In5N4P [R3m]
functional: PET-MAD-S 1.6 (machine-learned potential)
conventional cell volume (hexagonal axes): 518.6 Å³
number of atoms in the cell: 30

Sc$_4$RhAg$_3$ [P4/mmm, tetragonal]
functional: PBEsol
cell volume V (8 atoms): 148.1 Å³